Computed values

Be<sub>2</sub>TeSe (I-42d, #122), Li<sub>Be</sub> defect, under the most favorable growth conditions for the defect / r²SCAN with HSE06 band edges (remark: further charges may be stable) / formation energy with the Fermi level at midgap: 0.27 eV
SnAl<sub>4</sub>O<sub>7</sub> (Pmn2<sub>1</sub>, #31), Sn<sub>Al</sub> defect, 4b (0.24 0.67 0.01), allowed μ<sub>i</sub> giving the lowest defect E<sub>form</sub> / r²SCAN with HSE06 band edges / formation energy with the Fermi level at midgap: 1.54 eV
Ir<sub>2</sub>CaP<sub>2</sub> (P3<sub>2</sub>21, #154), Si<sub>P</sub> defect, under the most favorable growth conditions for the defect / r²SCAN with HSE06 band edges / formation energy with the Fermi level at midgap: 0.27 eV
chalcopyrite-type CuPN<sub>2</sub>, Ca<sub>Cu</sub> defect, host decomposition products as atomic reservoirs / r²SCAN with HSE06 band edges / formation energy with the Fermi level at midgap: 3.07 eV
Mg2SeS (P3m1), interstitial H, in the growth that favours it most / r²SCAN with HSE06 band edges / formation energy with the Fermi level at midgap: 1.71 eV
BaMg(CO3)2 (R-3c), Cl on O's site, in the growth that favours it most / r²SCAN with HSE06 band edges (remark: further charges may be stable) / formation energy with the Fermi level at midgap: 3.20 eV
Al<sub>2</sub>InAs<sub>3</sub> (Cc, #9), Si<sub>Al</sub> defect, Wyckoff 4a (0.0, 0.42, 1), at the chemical potential limit that most favors the defect / r²SCAN+rVV10 with HSE06 band edges (remark: further charges may be stable) / formation energy with the Fermi level at midgap: 0.40 eV
Na2AuSb (Cmcm), C on Sb's site, in the growth that favours it most / r²SCAN+rVV10 with HSE06 band edges (remark: further charges may be stable) / formation energy with the Fermi level at midgap: 3.69 eV
Sn<sub>8</sub>Ba<sub>13</sub>Si<sub>6</sub>As<sub>22</sub> (I-42m, #121), Sn<sub>Ba</sub> defect, Wyckoff position 16j (0.13, 0.37, 0.58), chemical potential limit giving the lowest defect formation energy / r²SCAN+rVV10 with HSE06 band edges (remark: further charges may be stable) / formation energy with the Fermi level at midgap: 0.62 eV
Bi<sub>2</sub>Sr<sub>2</sub>O<sub>7</sub> (Imma, #74), N<sub>O</sub> defect, 4e site (0, 0.25, 0.85), in equilibrium with the decomposition products of the host / r²SCAN with HSE06 band edges (remark: further charges may be stable) / formation energy with the Fermi level at midgap: 2.91 eV
BaSr2O3 (P-3m1), F on O's site, site 2d at 1/3 2/3 0.82, in the growth that favours it most / r²SCAN with HSE06 band edges (remark: further charges may be stable) / formation energy with the Fermi level at midgap: -1.22 eV
BaAlBO<sub>3</sub>F<sub>2</sub> (P-62c, #190), K<sub>Ba</sub> defect, under the most favorable growth conditions for the defect / r²SCAN with HSE06 band edges (remark: further charges may be stable) / formation energy with the Fermi level at midgap: -0.48 eV